DFT results

YFe4Pt2 (space group P42/mnm)
functional: PBEsol, harmonic
top-to-bottom frequency ratio of the lowest-lying gap in the PBEsol phonon spectrum (1 when there is no gap): 1
ZPE (PBEsol): 29.0 meV atom⁻¹
vibrational entropy at 298 K (PBEsol): 252.7 J/(mol K)

Mg2AgAuSb2 (space group P-4m2)
functional: PET-OMAD-S (machine-learned potential)
linear CTE α_avg (300 K): 18.21 ×10⁻⁶ K⁻¹
Grüneisen γ(300 K): 2.028
Cp(300 K): 148.86 J/(mol K)
absolute entropy at 298.15 K: 243.06 J/(mol K)

Ag2Pd2Lu3La2 (space group I4/mmm), element: La
functional: r²SCAN, harmonic
first phonon band gap edge ratio from r2SCAN (upper/lower, 1 when there is no gap): 1
zero-point vibrational energy (ZPVE) from the r2SCAN meta-GGA: 14.7 meV atom⁻¹
vib. entropy (298 K, r2SCAN): 459.0 J/(mol K)
lanthanum phonon band centre ωav (r2SCAN): 57 1/cm
lanthanum mean force constant ⟨F⟩ calculated with r2SCAN: 30 N/m
single-axis r.m.s. atomic displacement √⟨u²⟩ of La at T = 0 K (r2SCAN meta-GGA): 0.049 Å

L21 Zn2AgAu
functional: PET-OMAD-S (machine-learned potential)
lowest Γ-point phonon frequency excluding acoustic modes (imaginary reported as negative): 95.79 1/cm
linear CTE α_avg (300 K): 21.44 ×10⁻⁶ K⁻¹
Grüneisen γ(300 K): 2.879
Cp(300 K): 102.40 J/(mol K)
absolute entropy at 298.15 K: 176.52 J/(mol K)

AcLaO3 (space group P3m1)
functional: r²SCAN, harmonic, at constant volume
harmonic heat capacity CV at 298 K (r2SCAN): 109.0 J/(mol K)

La3Au3Sb4 (space group I-43d)
functional: r²SCAN+rVV10, harmonic, at constant volume
harmonic heat capacity CV at 298 K (r2SCAN): 244 J/(mol K)

LiKTe (space group P4/nmm)
functional: r²SCAN+rVV10, quasi-harmonic to first order, at constant pressure, with the electrons' part, if any
constant-pressure heat capacity Cp at 300 K computed with the r2SCAN functional: 72.9 J/(mol K)

half-Heusler ScNiBi (space group F-43m)
functional: PBEsol
linear CTE α_avg (300 K): 10.89 ×10⁻⁶ K⁻¹
Grüneisen γ(300 K): 1.650
Cp(300 K): 71.85 J/(mol K)
absolute entropy at 298.15 K: 101.01 J/(mol K)

zincblende zinc sulfide (ZnS), at 7.5 GPa
functional: PET-OMAD-S (machine-learned potential)
linear CTE α_avg (300 K): 2.588 ×10⁻⁶ K⁻¹
Grüneisen γ(300 K): 0.413
Cp(300 K): 43.90 J/(mol K)
absolute entropy at 298.15 K: 56.76 J/(mol K)
experimental value: ZnS (cubic, F-43m) at ambient pressure: linear thermal expansion coefficient 6.8 10⁻⁶/K (300 K); ZnS (sphalerite, F-43m) at ambient pressure: heat capacity 46.02 J/(mol K) (298 K), standard entropy 58.7 J/(mol K) (298.15 K); ZnS (zincblende, F-43m) at ambient pressure: Grüneisen parameter -0.14 (low-temperature limit, from thermal expansion)

NaPb (space group P4/mmm)
functional: PBEsol
lowest Γ-point phonon frequency excluding acoustic modes (imaginary reported as negative): 107.1 1/cm
linear CTE α_avg (300 K): 31.35 ×10⁻⁶ K⁻¹
Grüneisen γ(300 K): 1.712
Cp(300 K): 51.84 J/(mol K)
absolute entropy at 298.15 K: 99.54 J/(mol K)
experimental value: NaPb (I41/acd): standard entropy 23.6 cal/(mol K) (298 K)

Sr2Ge (distrontium germanide) (space group Pnma)
functional: PET-OMAD-S (machine-learned potential)
lowest Γ-point phonon frequency excluding acoustic modes (imaginary reported as negative): 58.08 1/cm
linear CTE α_avg (300 K): 17.91 ×10⁻⁶ K⁻¹
Grüneisen γ(300 K): 1.179
Cp(300 K): 74.49 J/(mol K)
absolute entropy at 298.15 K: 131.82 J/(mol K)

BiRbO3 (space group Pm-3m)
functional: a learned potential, harmonic, on a structure that the potential relaxed and DFT didn't
first phononic band gap edge ratio from a machine-learned interatomic potential (upper/lower, 1 when there is no gap): 1.03
vibrational zero-point energy calculated with a machine learning force field: 43.9 meV atom⁻¹
vibrational entropy at 298 K by a learned potential: 143.0 J/(mol K)
wavenumber of the octahedral tilting phonon calculated with a machine-learned force field (negative when imaginary): 49 1/cm

CaCd2As2 (space group P-3m1)
functional: PBEsol
lowest Γ-point phonon frequency excluding acoustic modes (imaginary reported as negative): 63.82 1/cm
linear CTE α_avg (300 K): 15.27 ×10⁻⁶ K⁻¹
basal-plane linear expansion coefficient α⊥ at 300 K: 12.70 ×10⁻⁶ K⁻¹
linear thermal expansion coefficient parallel to the c axis at 300 K: 20.42 ×10⁻⁶ K⁻¹
Grüneisen γ(300 K): 1.495
Cp(300 K): 122.85 J/(mol K)

Al3InAs4 (space group P-43m)
functional: PBEsol
lowest Γ-point phonon frequency excluding acoustic modes (imaginary reported as negative): 66.29 1/cm
linear CTE α_avg (300 K): 4.269 ×10⁻⁶ K⁻¹
Grüneisen γ(300 K): 0.560
Cp(300 K): 180.80 J/(mol K)
absolute entropy at 298.15 K: 243.84 J/(mol K)

Li3YSb2 (space group P-3m1), element: Sb
functional: PBEsol, harmonic
top-to-bottom frequency ratio of the lowest-lying gap in the PBEsol phonon spectrum (1 when there is no gap): 1.2
ZPE (PBEsol): 39.2 meV atom⁻¹
vibrational entropy at 298 K (PBEsol): 183.0 J/(mol K)
Sb-projected mean phonon frequency from PBEsol: 105 1/cm
PBEsol average force constant of antimony: 94 N/m
PBEsol rms displacement of Sb along one axis at 0 K: 0.039 Å

RhCo2GdB2 (space group Cmmm)
functional: PBEsol, quasi-harmonic to first order, at constant pressure, with the electrons' part, if any
Cp at 300 K (PBEsol): 129.6 J/(mol K)